First-principles data

crystal; symmetry; theory; remark; result
RhHfGe; Pnma, orthorhombic; r2SCAN; -; volume of the conventional unit cell (Z = 4) 196.1 Å³
CdCrO7S; P-1, triclinic; r2SCAN; -; "volume of the conventional unit cell (20 atoms) 307.6 Å³; volume per atom 15.38 Å³"
Mn3WS6; R3; r2SCAN; -; volume of the conventional unit cell (hexagonal axes, Z = 3) 562.8 Å³
ScInC3N6; Cm; r2SCAN; -; "volume of the conventional unit cell 254.3 Å³; number of atoms in the cell 22"
Ga2GeTe; Aem2, orthorhombic; PBEsol; -; volume of the conventional unit cell (Z = 8) 849.2 Å³
Sc3SbTe2; Immm, orthorhombic; PET-OMAD-S (machine-learned potential); -; volume of the conventional unit cell (12 atoms) 292.7 Å³
tetragonal CuMnAs; -; r2SCAN; -; "volume of the conventional unit cell (Z = 2) 90.66 Å³; volume per atom 15.11 Å³"
La7Br12Cl; R-3, rhombohedral; r2SCAN+rVV10; -; "volume of the conventional unit cell (hexagonal axes) 1968 Å³; number of formula units Z 3"
CoLa2Ba2Te2O12; R-3, rhombohedral; r2SCAN+U; -; volume of the conventional unit cell (hexagonal axes, 57 atoms) 786.0 Å³
PbTaS2; P6_3/mmc, hexagonal; r2SCAN; -; "volume of the conventional unit cell 175.6 Å³; number of formula units Z 2"
CaS2C2O6Br6; R-3; SevenNet-0+D3(BJ) (machine-learned potential); -; "volume of the conventional unit cell (hexagonal axes, Z = 3) 1033 Å³; volume per atom 20.26 Å³"
skippenite (Bi2Se2Te); R-3m; r2SCAN+D3(BJ); -; "volume of the conventional unit cell (hexagonal axes) 462.5 Å³; number of formula units Z 3"
PdMnTe4; C2/m, monoclinic; r2SCAN; doubtful; volume of the conventional unit cell (12 atoms) 315.4 Å³
KCO3; R-3c, rhombohedral; r2SCAN; -; volume of the conventional unit cell (hexagonal axes, Z = 6) 524.8 Å³
NaYCrTcO6; P21; HSE06; -; "volume of the conventional unit cell 218.8 Å³; number of formula units Z 2; volume per atom 10.94 Å³"
RuSrH8; I-4m2, tetragonal; r2SCAN; -; "volume of the conventional unit cell 184.2 Å³; number of atoms in the cell 20"
Al3SrSi; I4mm, tetragonal; HISS; -; "volume of the conventional unit cell 211.0 Å³; number of formula units Z 2"
Sn2SSe; Cm; mBEEF; doubtful: the cell's symmetry or starting geometry may have kept it from a lower structure; volume of the conventional unit cell (8 atoms) 213.1 Å³
MnSi2; P6_222, hexagonal; PBEsol; -; "volume of the conventional unit cell 103.2 Å³; number of formula units Z 3"
IrBiS; Pca2_1, orthorhombic; vdW-DF3-opt2; -; "volume of the conventional unit cell (Z = 4) 238.0 Å³; volume per atom 19.83 Å³"
PtCo5Rh2Ru2; C2/m, monoclinic; PBEsol; -; "volume of the conventional unit cell 244.7 Å³; number of formula units Z 2"
GaLu3O6; R-3, rhombohedral; r2SCAN; -; "volume of the conventional unit cell (hexagonal axes) 765.3 Å³; number of formula units Z 6"
KVO9S2; P2_12_12_1, orthorhombic; r2SCAN; -; "volume of the conventional unit cell 713.4 Å³; number of atoms in the cell 52; volume per atom 13.72 Å³"
AlMoO7P; P-1, triclinic; r2SCAN+rVV10; -; "volume of the conventional unit cell (Z = 2) 218.8 Å³; volume per atom 10.94 Å³"
InRuO3; Cmcm; r2SCAN; -; volume of the conventional unit cell (20 atoms) 215.2 Å³
AgPd2RhMg4; R-3m, rhombohedral; PET-OMat-S (machine-learned potential); -; volume of the conventional unit cell (hexagonal axes, 24 atoms) 393.6 Å³
NbW2; P-3m1; PBE; -; "volume of the conventional unit cell 49.92 Å³; number of formula units Z 1"
LiAs3O8; P2_1/c, monoclinic; r2SCAN+rVV10; -; volume of the conventional unit cell (Z = 4) 429.6 Å³
VNi5; P-1; HISS; -; volume of the conventional unit cell (6 atoms) 63.01 Å³
3R-MoSSe; R3m; GFN1-xTB (tight binding); doubtful: it relaxed to a cell whose proportions differ from the given one's by over 8%; volume of the conventional unit cell (hexagonal axes, 9 atoms) 167.7 Å³
L21 AlVCo2; -; r2SCAN; -; volume of the conventional unit cell (Z = 4) 187.2 Å³
Al2K2Se3S; P1, triclinic; PBEsol; -; "volume of the conventional unit cell 228.3 Å³; number of atoms in the cell 8"